Calculated properties

AgBa₂F₈ [No. 71] by DFT-r2SCAN -> F_vib(50 K) 40 meV/atom, F_vib(100 K) 36 meV/atom, F_vib(200 K) 19 meV/atom, F_vib(298 K) -7 meV/atom, F_vib(600 K) -131 meV/atom, F_vib(1000 K) -353 meV/atom
RhBaTeO₆ [No. 149] by DFT-r2SCAN -> F_vib(50 K) 67 meV/atom, F_vib(100 K) 65 meV/atom, F_vib(200 K) 55 meV/atom, F_vib(298 K) 37 meV/atom, F_vib(600 K) -52 meV/atom, F_vib(1000 K) -226 meV/atom